Q: What does r2SCAN+rVV10 give for monoclinic BiRuO4 (bismuth ruthenium oxide) (#5)?
A: The m_net per magnetic atom (spins free to rotate) is 0.00 Bohr magnetons.